Calculated properties

SmOCl in P4/nmm, -0.8% biaxial strain in the (110) plane / HSE / maximum local spin moment 4.885 μ_B